Compound, Symmetry, Case, Theory, Remark, Result
alpha-Y2Si2O7, -, -, "a photodiode's simulation (drift-diffusion, with HSE06's gap and AMSET on r2SCAN's bands)", "for evenly absorbed light, since the calculation absorbs none", photodiode bandwidth 0.08 GHz; saturation current density 28.4 A/cm²
inverse spinel SnZn2O4, P4122, "wavelength: 193, thickness: 2000, diameter: 50, bias: 3, gap: HSE06, bands: semilocal", "a photodiode's simulation (drift-diffusion, with HSE06's gap and AMSET on r2SCAN's bands)", -, photodiode bandwidth 10.63 GHz; quantum efficiency at 193 nm 100 %; bandwidth-efficiency product 10.63 GHz; saturation current density 607.3 A/cm²